formula; space group; case; method; conduction band minimum below the vacuum level [eV]
Br1 I3 Pb3 S1(100) surface; P21/m; outermost layer I, subsurface I and Pb, from the bulk band edges; r2SCAN+rVV10; 4.12